At the DFT (r2SCAN) level, BaRuN₃ in Cmcm shows a volume of the unit cell of 320.1 Å³, a number of formula units Z of 4 and a volume per atom of 16.01 Å³.